Simulation summary

When Zn<sub>12</sub>InAl<sub>6</sub> [R-3m, no. 166] is calculated with r2SCAN meta-GGA, the unscreened plasma energy of free electrons is 5.89 eV, the least unscreened plasma energy over polarisations is 5.63 eV, the lowest plasmon is 12.92 eV, the plasmonic quality −ε1/ε2 at 633 nm is 1.5, the sunlight absorbed by an opaque piece is 15 % and the daylight through a 10 nm film is 11 %. When BaNiIrZn [R3m] is calculated with r2SCAN meta-GGA, the unscreened plasma energy of free electrons is 3.35 eV, the least unscreened plasma energy over polarisations is 2.09 eV, the lowest plasmon is 9.93 eV, the sunlight absorbed by an opaque piece is 48 %, the daylight through a 10 nm film is 34 % and the width of hyperbolic range is 0.00 eV. We ran r2SCAN meta-GGA on V<sub>12</sub>Rh<sub>3</sub>Pt [Pmmm, no. 47] and found that its unscreened plasma energy of free electrons is 3.42 eV, its least unscreened plasma energy over polarisations is 3.33 eV, its lowest plasmon is 10.87 eV, its plasmonic quality −ε1/ε2 at 633 nm is 0.32, its sunlight absorbed by an opaque piece is 32 % and its daylight through a 10 nm film is 12 %. When Sc<sub>2</sub>RuAu [P4/mmm, no. 123] is calculated with r2SCAN meta-GGA, the unscreened plasma energy of free electrons is 5.55 eV, the least unscreened plasma energy over polarisations is 5.30 eV, the lowest plasmon is 12.61 eV, the plasmonic quality −ε1/ε2 at 633 nm is 0.24, the sunlight absorbed by an opaque piece is 42 % and the daylight through a 10 nm film is 39 %. When BaRhSn [C2/m] is calculated with r2SCAN meta-GGA, the unscreened plasma energy of free electrons is 2.32 eV, the least unscreened plasma energy over polarisations is 1.38 eV, the lowest plasmon is 10.62 eV, the sunlight absorbed by an opaque piece is 50 %, the daylight through a 10 nm film is 34 % and the width of hyperbolic range is 0.00 eV. We ran r2SCAN meta-GGA on Ba<sub>4</sub>Au<sub>3</sub> [R-3m, no. 166] and found that its unscreened plasma energy of free electrons is 2.78 eV, its least unscreened plasma energy over polarisations is 2.72 eV, its lowest plasmon is 6.49 eV, its plasmonic quality −ε1/ε2 at 633 nm is 0.96, its sunlight absorbed by an opaque piece is 44 % and its daylight through a 10 nm film is 58 %. We ran r2SCAN meta-GGA on MgCuAl [Cmcm, no. 63] and found that its unscreened plasma energy of free electrons is 6.33 eV, its least unscreened plasma energy over polarisations is 5.53 eV, its lowest plasmon is 14.57 eV, its plasmonic quality −ε1/ε2 at 633 nm is 0.36, its sunlight absorbed by an opaque piece is 29 % and its daylight through a 10 nm film is 15 %. When Ti<sub>2</sub>Pt<sub>9</sub>Zn [P4/mmm, no. 123] is calculated with r2SCAN meta-GGA, the unscreened plasma energy of free electrons is 3.61 eV, the least unscreened plasma energy over polarisations is 3.51 eV, the lowest plasmon is 21.71 eV, the sunlight absorbed by an opaque piece is 38 %, the daylight through a 10 nm film is 8 % and the width of hyperbolic range is 0.00 eV. When Y<sub>10</sub>Ge<sub>3</sub>Bi<sub>3</sub> [P-62m, no. 189] is calculated with r2SCAN meta-GGA, the unscreened plasma energy of free electrons is 2.27 eV, the least unscreened plasma energy over polarisations is 2.09 eV, the lowest plasmon is 14.10 eV, the sunlight absorbed by an opaque piece is 55 %, the daylight through a 10 nm film is 32 % and the width of hyperbolic range is 0.00 eV. When Ta2Cu [I4/mcm] is calculated with r2SCAN meta-GGA, the unscreened plasma energy of free electrons is 3.63 eV, the least unscreened plasma energy over polarisations is 3.52 eV, the lowest plasmon is 19.89 eV, the plasmonic quality −ε1/ε2 at 633 nm is 0.11, the sunlight absorbed by an opaque piece is 39 % and the daylight through a 10 nm film is 21 %. We ran r2SCAN meta-GGA on LaY5Ag4 [P4/mmm] and found that its unscreened plasma energy of free electrons is 3.75 eV, its least unscreened plasma energy over polarisations is 2.69 eV, its lowest plasmon is 11.29 eV, its plasmonic quality −ε1/ε2 at 633 nm is 0.58, its sunlight absorbed by an opaque piece is 37 % and its daylight through a 10 nm film is 40 %. When Ta<sub>4</sub>CrMn<sub>3</sub> [P4/mmm, no. 123] is calculated with r2SCAN meta-GGA, the unscreened plasma energy of free electrons is 4.46 eV, the least unscreened plasma energy over polarisations is 3.92 eV, the lowest plasmon is 22.49 eV, the sunlight absorbed by an opaque piece is 44 %, the daylight through a 10 nm film is 13 % and the width of hyperbolic range is 0.00 eV. When Mg<sub>4</sub>NiIrIn<sub>2</sub> [P-6m2, no. 187] is calculated with r2SCAN meta-GGA, the unscreened plasma energy of free electrons is 5.27 eV, the least unscreened plasma energy over polarisations is 4.07 eV, the lowest plasmon is 12.88 eV, the plasmonic quality −ε1/ε2 at 633 nm is 0.39, the sunlight absorbed by an opaque piece is 38 % and the daylight through a 10 nm film is 29 %. We ran r2SCAN meta-GGA on Sc2BiSe [R-3m] and found that its unscreened plasma energy of free electrons is 3.64 eV, its least unscreened plasma energy over polarisations is 2.89 eV, its lowest plasmon is 16.27 eV, its sunlight absorbed by an opaque piece is 56 %, its daylight through a 10 nm film is 35 % and its width of hyperbolic range is 0.09 eV. When CaLa<sub>2</sub>SbN [P4/mmm, no. 123] is calculated with r²SCAN+rVV10, the unscreened plasma energy of free electrons is 4.40 eV, the least unscreened plasma energy over polarisations is 4.31 eV, the lowest plasmon is 1.95 eV, the width of clear window above plasmon is 0.00 eV, the sunlight absorbed by an opaque piece is 52 % and the daylight through a 10 nm film is 77 %. When Mg<sub>6</sub>PtAu [R-3m, no. 166] is calculated with r2SCAN meta-GGA, the unscreened plasma energy of free electrons is 7.01 eV, the least unscreened plasma energy over polarisations is 6.90 eV, the lowest plasmon is 12.52 eV, the sunlight absorbed by an opaque piece is 28 %, the daylight through a 10 nm film is 16 % and the width of hyperbolic range is 0.00 eV.